{"formula": "MgCrVO4", "sg": "Imma, #74", "xc": "HSE", "largest magnitude of the magnetisation integrated over one Cr-centred atomic sphere [Bohr magnetons]": 2.47, "largest magnitude of the magnetisation integrated over one V-centred atomic sphere [Bohr magnetons]": 1.53}